Computed values

Q: What does DFT-HSE06 give for rhombohedral Cs₂GeTe₃O₁₂ (R-3m)?
A: The computed min. direct gap is 2.65 eV.

Task: estimate the DFT-HSE06 result for trigonal ZnHfCl₆ (P-31c).
Answer: computed min. direct gap 5.14 eV, computed band gap with SOC 5.09 eV and computed lowest direct bandgap including spin-orbit interaction 5.09 eV

Q: What does DFT-HSE06 give for orthorhombic SrBiSe₃ (P2₁2₁2₁)?
A: The computed min. direct gap is 0.94 eV.

Task: estimate the DFT-r2SCAN result for rhombohedral LaAlO₃ (R-3c).
Answer: computed min. direct gap 4.44 eV
In the lab, it shows a band gap of 5.6 eV (perovskite).

Q: What does DFT-HSE06 give for orthorhombic PaGeV₂O₈ (Cmm2)?
A: The computed min. direct gap is 2.63 eV and the computed band gap with SOC is 1.99 eV.

Task: estimate the DFT-HSE06 result for triclinic C₁₄H₁₂BNO₈ (P-1).
Answer: computed min. direct gap 4.63 eV and computed band gap with SOC 4.60 eV

Task: estimate the r2SCAN+rVV10 result for TlSrSeCl (R3m).
Answer: computed min. direct gap 2.82 eV and computed band gap with SOC 2.66 eV

Task: estimate the DFT-HSE06 result for Mn5(TeO3)4Cl2 (P21/c).
Answer: computed min. direct gap 3.84 eV and computed band gap with SOC 3.75 eV